First-principles data

| Compound | Space group | Functional | Result |
|---|---|---|---|
| BiSbTe<sub>3</sub> | No. 12 | vdW-DF-C09 | unit cell volume 667.6 Å³; number of formula units Z 4 |
| SrSnN2 | I-42d | hybrid DFT (HSE06) | conventional cell volume (16 atoms) 271.9 Å³ |
| YPdSn | No. 62 | DFT (r2SCAN) | volume of the conventional unit cell (Z = 4) 264.7 Å³ |
| SiO2 | C2221 | BKS (force field) | conventional cell volume 355.4 Å³; number of formula units Z 8; volume per atom 14.81 Å³ |
| Ni<sub>2</sub>AlGe | No. 123 | HISS | unit cell volume (4 atoms) 46.69 Å³ |
| Ag<sub>2</sub>MgO<sub>2</sub> | No. 92 | hybrid DFT (HSE06) | volume of the unit cell 288.2 Å³; number of formula units Z 4 |
| ordered BaAgI<sub>0.5</sub>Br<sub>2.5</sub> | No. 8 | DFT (r2SCAN) | cell volume V (20 atoms) 710.2 Å³; volume per atom 35.51 Å³ |
| Si<sub>2</sub>CN<sub>4</sub> | No. 41 | r²SCAN+rVV10 | volume of the unit cell 366.1 Å³; number of formula units Z 4; volume per atom 13.07 Å³ |